orthorhombic V2O5 [Pnma]
functional: DFT (r2SCAN)
ε∞: 4.86
experimental value: V2O5 (Pmmn): electronic permittivity 4

Ba2AgSb [Fm-3m]
functional: hybrid DFT (HSE06)
ε∞: 20.23
minimum optical phonon frequency at q = 0: 58 1/cm
highest Γ-point phonon frequency including LO–TO splitting: 116 1/cm

cubic Cs2RbTlF6 [Fm-3m]
functional: DFT (r2SCAN)
ε∞: 2.25
minimum optical phonon frequency at q = 0: -65 1/cm
highest Γ-point phonon frequency including LO–TO splitting: 480 1/cm

tetragonal ordered LiI0.4Br0.6 [I4/mmm]
functional: DFT (r2SCAN)
ε∞: 3.46

trigonal NaBCNH3 [P-3m1]
functional: hybrid DFT (HSE06)
ε∞: 2.24
minimum optical phonon frequency at q = 0: -23 1/cm
highest Γ-point phonon frequency including LO–TO splitting: 2509 1/cm

orthorhombic Ra3Al2N4 [Pnna]
functional: DFT (PBEsol)
ε∞: 7.05
minimum optical phonon frequency at q = 0: 22 1/cm
highest Γ-point phonon frequency including LO–TO splitting: 680 1/cm
mean infrared-active phonon frequency: 48 1/cm

SrLa2Ga2O7 [I4/mmm]
functional: DFT (r2SCAN)
ε∞: 4.31
lowest optic-mode frequency ω_opt,min: 79 1/cm
highest Γ-point phonon frequency including LO–TO splitting: 745 1/cm

orthorhombic Rb3NbTe4 [Pnma]
functional: DFT (r2SCAN)
ε∞: 4.97

RbB5C [P4/nmm]
functional: DFT (r2SCAN)
ε∞: 5.94
minimum optical phonon frequency at q = 0: 143 1/cm
highest Γ-point phonon frequency including LO–TO splitting: 1188 1/cm

orthorhombic Ba(SCN)2 [Pmn21]
functional: DFT (r2SCAN)
ε∞: 3.02
minimum optical phonon frequency at q = 0: 28 1/cm
highest Γ-point phonon frequency including LO–TO splitting: 2148 1/cm

monoclinic TiOF2 [Pm]
functional: DFT (r2SCAN)
ε∞: 3.43
lowest optic-mode frequency ω_opt,min: 98 1/cm
highest Γ-point phonon frequency including LO–TO splitting: 1032 1/cm
maximum principal refractive index n_max: 2.10
largest principal Born effective charge of Ti: 8.36 e

trigonal YCd2AuSe4 [P-3m1]
functional: DFT (r2SCAN)
ε∞: 5.99
minimum optical phonon frequency at q = 0: 16 1/cm
highest Γ-point phonon frequency including LO–TO splitting: 247 1/cm

cubic Ba2YPaO6 [Fm-3m]
functional: DFT (r2SCAN)
ε∞: 4.05
minimum optical phonon frequency at q = 0: -152 1/cm
highest Γ-point phonon frequency including LO–TO splitting: 783 1/cm

α-LiAlO2 [R-3m]
functional: DFT (r2SCAN)
ε∞: 2.91
lowest optic-mode frequency ω_opt,min: 254 1/cm
highest Γ-point phonon frequency including LO–TO splitting: 854 1/cm
Pekar factor 1/ε∞ − 1/ε_0: 0.254

rhombohedral Al3AsO6 [R-3]
functional: DFT (r2SCAN)
ε∞: 3.18

monoclinic K2Be(CO3)2 [C2]
functional: DFT (r2SCAN)
ε∞: 2.21
lowest optic-mode frequency ω_opt,min: 76 1/cm
highest Γ-point phonon frequency including LO–TO splitting: 1617 1/cm
Pekar factor 1/ε∞ − 1/ε_0: 0.263